Calculated properties

LaMg2Au2Sn2 [R-3m] by DFT (r2SCAN) -> 5s-projected electron count per Sn site in the occupied bands 1.5, occupied Sn 5s band center relative to the Fermi level -7.66 eV, 5p-projected electron count per Sn site in the occupied bands 3.4, occupied Sn 5p band center relative to the Fermi level -2.69 eV
potassium plumbate [P63/mcm] by DFT (r2SCAN) -> 3p-projected electron count per K site in the occupied bands 5.9, normalized first moment of the occupied K 3p projected density of states about the VBM -11.78 eV, 6s-projected electron count per Pb site in the occupied bands 1.0, normalized first moment of the occupied Pb 6s projected density of states about the VBM -6.13 eV, 6p-projected electron count per Pb site in the occupied bands 1.0, normalized first moment of the occupied Pb 6p projected density of states about the VBM -2.35 eV